Calculated properties

crystal  symmetry  functional  remark  photon energy hν at the 1 per micron onset of direct absorption [eV]  calculated blueshift of the absorption onset from the bandgap [eV]  photon energy hν at the 10 per micron onset of direct absorption [eV]  α at 589 nm (direct transitions only) [per μm]  ideal solar cell efficiency η (thickness L = 0.5 μm, direct absorption) [%]
RbCdVBr6  C2  r2SCAN+U+rVV10 shifted to the HSE06 gap  -  2.85  0.10  4.73  0.00  4.9
LiO9P3Pb  P-1  r2SCAN shifted to the HSE06 gap  -  6.37  0.26  6.53  0.00  0.0
ordered Ba0.5Sr0.5Al2O4  P-31m  r2SCAN shifted to the HSE06 gap  -  6.79  0.60  7.37  0.00  0.0
C13H17ClN4O  P-1  r2SCAN+rVV10 shifted to the HSE06 gap  -  3.55  0.02  3.58  0.00  0.9
NdErO2(CN2)  P3m1  r2SCAN shifted to the HSE06 gap  4f levels left out  5.61  0.52  5.81  0.00  0.0
GdO8Se2Tl  P-3m1  r2SCAN shifted to the HSE06 gap  -  6.00  0.46  6.19  0.00  0.0
LuSeF  Pnma  r2SCAN shifted to the HSE06 gap  -  4.56  0.61  4.66  0.00  0.0
Eu2I5K  P21/c  r2SCAN+rVV10 shifted to the HSE06 gap  -  3.60  0.15  4.04  0.00  0.9
LuBiO3  Pnma  r2SCAN shifted to the HSE06 gap  -  4.28  0.32  4.48  0.00  0.0
FeHf2F11  Ibam  r2SCAN+U shifted to the HSE06 gap  -  5.10  0.03  5.86  0.00  0.0
C22H24N4O4Zn  P-1  r2SCAN+rVV10 shifted to the HSE06 gap  -  3.15  0.28  3.62  0.00  3.8
trigonal B4LaO12Sc3  -  r2SCAN shifted to the HSE06 gap  -  6.00  0.09  6.25  0.00  0.0
Ba2Mn2OSe2F2  I4/mmm  r2SCAN shifted to the HSE06 gap  -  3.42  0.76  3.62  0.00  1.2
CsMnO8Se2  C2/m  r2SCAN shifted to the HSE06 gap  -  4.37  1.55  4.41  0.00  0.1
NiO6P2  C2/c  r2SCAN+U shifted to the HSE06 gap  -  6.09  0.14  6.84  0.00  0.0
C12H13BrO3  P21  r2SCAN+rVV10 shifted to the HSE06 gap  -  5.16  0.00  5.18  0.00  0.0
Fr3Hg2Cl2F5  I4/mmm  r2SCAN+rVV10 shifted to the HSE06 gap  -  4.12  1.18  4.67  0.00  0.1
C2H2O4·2H2O  P21/c  r2SCAN+rVV10 shifted to the HSE06 gap  -  5.69  0.26  6.48  0.00  0.0
Bi2MgMnO6  R3  r2SCAN+U shifted to the HSE06 gap  -  2.99  0.12  3.40  0.00  4.3
sigma-Ni2O7P2  -  r2SCAN+U shifted to the HSE06 gap  -  5.57  0.13  5.80  0.00  0.0
Ag2F6Li2Zn  C2/m  r2SCAN shifted to the HSE06 gap  -  4.68  0.87  6.05  0.00  0.0
H6O6PtRb2  P-3  r2SCAN+rVV10 shifted to the HSE06 gap  -  4.89  0.23  6.31  0.00  0.0
B10Ba2H2Na2O19  C2  r2SCAN shifted to the HSE06 gap  -  7.53  0.91  8.56  0.00  0.0
GdI6LiNa2  C2  r2SCAN+rVV10 shifted to the HSE06 gap  -  4.15  0.17  5.04  0.00  0.0